Simulation summary

tetragonal Ti2MoPt [P4/mmm]
functional: MS1
density of states within about 0.2 eV of the Fermi level: 0.730 states/eV per atom

cubic RhPtAs [F-43m]
functional: PET-OMat-S (machine-learned potential)
shear modulus (Hill average): 29.68 GPa
Young's modulus (Hill average): 84.13 GPa
elastic constant C11: 191.4 GPa
elastic constant C12: 157.9 GPa
elastic constant C44: 43.52 GPa
Poisson's ratio (Hill average): 0.417

monoclinic BiCdSe2I [C2/m]
functional: r²SCAN+rVV10
electron mass (along b): 0.16 m_e
electron mass (at 2° from c): 0.38 m_e
electron mass (at 2° from the normal to the bc plane): 1.1 m_e

tetragonal Hf2Co [I4/mcm]
functional: PET-OMat-S (machine-learned potential)
formation energy: -0.31 eV per atom

monoclinic SrSe3 [P21]
functional: r²SCAN+rVV10 shifted to the HSE06 gap
calculated onset above band gap: 0.28 eV
onset of direct absorption at 10 per μm: 2.10 eV
direct absorption at 589 nm: 11 per μm
efficiency of an ideal solar cell 0.5 μm thick by direct absorption: 20.5 %

tetragonal Cs2TlCaCl5 [P4/mmm]
functional: r²SCAN+rVV10
energy above hull: 60 meV/atom
cohesive energy: 3.63 eV/atom
density: 3.58 g/cm³
formation energy with spin-orbit coupling: -2.204 eV/atom

tetragonal La2Pd4InGa3 [P-4m2]
functional: r²SCAN
plasma frequency: 4.37 eV
rms Fermi velocity: 4.78 ×10⁵ m/s
resistivity times mean free path: 13.3 ×10⁻¹⁶ Ω m²
lowest plasma frequency: 3.10 eV
highest plasma frequency: 4.88 eV
resistivity times mean free path along best axis: 10.5 ×10⁻¹⁶ Ω m²

monoclinic Hf3Pt2PdZnIn2 [Cm], neutral Pd on the Hf site (Pd_Hf) (6-fold site), 27-atom supercell
functional: GGA-PBEsol
remark: doubtful: it relaxed to a cell whose proportions differ from the given one's by over 8%
density of states within about 0.4 eV of the Fermi level: 0.499 states/eV per atom

CsPb2NiCl8 [P-1]
functional: HSE
sizes of the largest moments within atomic spheres (Ni): 1.22 μB
sizes of the largest moments within atomic spheres (Cl): 0.10 μB

tetragonal Ti2InAl [I-4m2]
functional: SCAN
density of states within about 0.2 eV of the Fermi level: 0.473 states/eV per atom
mean Fermi velocity: 2.652 10⁵ m/s

brownmillerite-type Sr2In2O5, uniaxial [001] strain of +2%
functional: GGA-PBEsol
energy relative to the unstrained cell: 2.462 meV/atom
uniaxial stress, positive in tension: 2.591 GPa

hexagonal Sc3O5 [P-6m2]
functional: r²SCAN
density: 3.58 g/cm³
energy above competing phases: 303 meV/atom
cohesive energy: 6.60 eV/atom

monoclinic Co5Pt2 [C2/m]
functional: r²SCAN
sizes of spin moments (with spin-orbit coupling, Co): 2.05 μB
sizes of spin moments (with spin-orbit coupling, Pt): 0.37 μB
net spin moment (with spin-orbit coupling): 10.35 μB per formula unit

cubic Mg3TiPd2 [Fd-3m]
functional: r²SCAN
permittivity at 633 nm (ε1): -1.7
permittivity at 633 nm (ε2): 26

tetragonal Ru2PdPt9 [P4/mmm]
functional: r²SCAN
mean Bader basin volume (Ru): 13.1 Å³
mean Bader basin volume (Pd): 13.7 Å³
mean Bader basin volume (Pt): 15.7 Å³

trigonal Mg8Ti3TaCO7N4 [P3m1]
functional: r²SCAN, from the optical spectrum
plasma energy of the free electrons: 2.90 eV

monoclinic Ag4BrCl6 [Cm]
functional: HSE
sizes of the largest moments within atomic spheres (Ag): 0.38 μB
sizes of the largest moments within atomic spheres (Br): 0.28 μB
sizes of the largest moments within atomic spheres (Cl): 0.24 μB

trigonal TaCr3Ga2C2 [P3m1]
functional: r²SCAN
interband ε2 (0.5 eV): 33
interband ε2 (0.75 eV): 38
interband ε2 (1 eV): 43
interband ε2 (1.25 eV): 32
interband ε2 (1.5 eV): 25
interband ε2 (2 eV): 23

rhombohedral TeSe2 [R-3m], Nb substituting for Te (Nb_Te)
functional: r²SCAN+rVV10 with HSE06 band edges
transition level above valence band (+1/0): 0.41 eV
transition level below conduction band (+1/0): 0.00 eV

orthorhombic Sn2Se3(100) slab [Pnma], outermost layer Sn (out of SnSe), subsurface Se (out of SnSe), Se, Sn (out of SnSe), Se (out of SnSe) and SnSe
functional: r²SCAN+rVV10
tensile surface stress averaged over directions: 0.5 N/m

monoclinic Ca2LaYZn2 [Pm]
functional: HSE
calculated band gap: 0.00 eV

triclinic Ba2(C3O3N3)(OCN) [P-1], at T = 300 K
functional: r²SCAN
cubic forces at classical thermal displacements percent of harmonic: 13

orthorhombic BaSiN2 [Cmce], H at an interstitial site (H_i)
functional: r²SCAN with HSE06 band edges
transition level above valence band (+1/-1): 2.52 eV
transition level below conduction band (+1/-1): 1.60 eV

trigonal Mg2ZnO3 [P-3m1], Li substituting for Zn (Li_Zn)
functional: r²SCAN with HSE06 band edges
remark: further charges may be stable
transition level above valence band (0/-1): 0.83 eV
transition level below conduction band (0/-1): 4.14 eV